Calculated properties

Q: What does r²SCAN+rVV10 give for Te-S-Si glass (40 at.% S and 10 at.% Si, balance Te) (remark: a learned potential made the glass; this method failed its lab check; its conductivities tend to be low)?
A: The κAF(600 K) is 0.145 W/(m·K).

Task: estimate the r2SCAN meta-GGA result for ordered Ga0.875Al0.125N (No. 8) (P = 4 GPa).
Answer: average volume per atom 11.1 Å3/atom

Q: What does r2SCAN meta-GGA give for CrN4Zn3 (No. 31) (at T = 300 K)?
A: The a-axis lattice thermal conductivity of a single 100 nm grain is 8.9 W/(m·K), the grain-interior phonon thermal conductivity parallel to b at 100 nm grain size is 8.0 W/(m·K) and the c-axis κph within one 100 nm crystallite is 10 W/(m·K).

Task: estimate the r²SCAN+rVV10 result for Cr2S5Y2 (No. 4).
Answer: ρ_calc 4.14 g/cm^3, energy above the convex hull of competing phases 31 meV per atom and cohesive energy (E_coh) 5.23 eV per atom

Q: What does r²SCAN+D3(BJ) give for CuAlCOCl4 (P-1) (+1% uniaxial strain along [100], other dimensions held)?
A: The lowest optical-branch frequency at the BZ center (negative for an imaginary mode) is 31.43 cm-1.

Task: estimate the r²SCAN+rVV10 result for SSeSi (No. 46) (at T = 300 K).
Answer: median mean free path of heat-carrying phonons 17 nm, v_median of heat-carrying phonons 3.4 km s⁻¹ and median lifetime of heat-carrying phonons 5.0 ps

Task: estimate the r2SCAN meta-GGA result for Ga2MgSr4 (No. 166).
Answer: shear modulus of elasticity 12.9 GPa, elastic modulus (E) 32.7 GPa, Poisson ratio (ν) 0.27, ρ_calc 3.51 g/cm^3, bulk modulus 23.6 GPa and Ranganathan–Ostoja-Starzewski anisotropy index 0.77

Task: estimate the r²SCAN+rVV10 result for CaLa2Se4 (No. 122) (at T = 600 K).
Answer: a-axis lattice thermal conductivity of a single 100 nm grain 0.78 W/(m·K), grain-interior phonon thermal conductivity parallel to b at 100 nm grain size 0.78 W/(m·K) and c-axis κph within one 100 nm crystallite 0.82 W/(m·K)

Task: estimate the r2SCAN meta-GGA result for GaO6Pb2Sb (No. 146).
Answer: theoretical Eg (direct) 3.78 eV

Q: What does r2SCAN meta-GGA give for Fr5TlF6 (C2/m)?
A: The formation energy from the elements is -2.60 eV per atom.

Task: estimate the r²SCAN+rVV10 result for ordered CdSe0.8S0.2 (No. 156).
Answer: single-crystal elastic constant C11 75.3 GPa, single-crystal elastic constant C12 48.3 GPa, single-crystal elastic constant C13 41.5 GPa, single-crystal elastic constant C33 85.5 GPa, single-crystal elastic constant C44 12.3 GPa and single-crystal elastic constant C14 -0.3 GPa

Task: estimate the r²SCAN shifted to the HSE06 gap result for Cs(H2SeO3)(HSeO3) (P1).
Answer: principal index of refraction at λ = 589 nm with vibration direction 14° from c 1.70, n(589 nm) at 33° from the a axis 1.76 and real part of the refractive index at 589 nm with the electric field 18° off the b axis 1.77

Task: estimate the r2SCAN meta-GGA result for As2Cu2SiSnZr2 (No. 115).
Answer: absorptive part ε2 of the interband dielectric function averaged from 800 to 2500 nm 29

Task: estimate the r2SCAN meta-GGA result for B2FeNi (No. 38).
Answer: maximum integrated spin magnetization within an atomic sphere 1.80 μ_B

Q: What does HSE12 give for a sheet of Po2Bi2S?
A: The theoretical band-gap energy is 1.23 eV.

Q: What does r2SCAN meta-GGA give for the (10-12) surface of ScHfAu2Ga2 (P-6m2) (ending in Ga over Ga and ScHf)?
A: The WF is 4.08 eV.